DFT results

| Crystal | Space group | System | Functional | Remark | Result |
|---|---|---|---|---|---|
| InNa3Se6Tm2 | C2/m, no. 12 | Mg_{Tm} center | r2SCAN+rVV10 with HSE06 band edges | further charges may be stable; 4f levels left out | acceptor ionization energy (0/-1) 0.36 eV; trap depth E_c − E_t (0/-1) 1.84 eV |
| Ce2Ni3OsSi4 | P-4m2, no. 115 | - | DFT-r2SCAN | - | DOS(E_F) 0.49 per eV per atom |
| CaCu8As4 | I4/m | - | DFT-r2SCAN | - | ρ × λ (worst axis) 36.2 ×10⁻¹⁶ Ω m² |
| CrMn2Na2O6 | C2, no. 5 | - | r2SCAN+U | - | electron effective mass at 17° from the a axis 3.5 m₀; electron mass 17° off the ab-plane normal 5.5 m₀; electron effective mass along the b axis 26 m₀ |
| CsAuBr6 | P-1 | - | r2SCAN+rVV10 shifted to the HSE06 gap | - | n (λ = 589 nm, E at 49° to a) 2.33; n(589 nm) at 15° from the b axis 2.46; principal index of refraction at λ = 589 nm with vibration direction 37° from c 2.99 |
| SrGa2O4 (strontium gallate) | I-42d, no. 122 | - | r2SCAN shifted to the HSE06 gap | - | photon energy hν at the 1 per micron onset of direct absorption 4.66 eV; theoretical energy difference ΔE (absorption onset minus band gap) 0.03 eV; photon energy hν at the 10 per micron onset of direct absorption 5.35 eV; linear absorption coefficient (direct transitions, 589 nm) 0.00 per μm; ideal solar cell efficiency η (thickness L = 0.5 μm, direct absorption) 0.0 % |
| CsNa(NH2)2 | P3221 | - | r2SCAN + spin-orbit coupling | - | valence-band spin splitting 0.00 meV; conduction-band spin splitting 0.00 meV |
| Ba2SiTe4 | P21/m, no. 11 | - | DFT-HSE06 | - | bulk modulus 22 GPa |